Calculated properties

YNbON2 (space group P1) was studied in r²SCAN, where its electron effective mass at 12° from [1−10] equals 0.40 m_0, its electron effective mass at 13° from [110] equals 0.65 m_0 and its effective electron mass along c* equals 31 m_0.

Within r²SCAN, Li2BaAsP (space group I4mm, tetragonal) is found to have an energy offset between the first and second valence bands of 0.00 eV.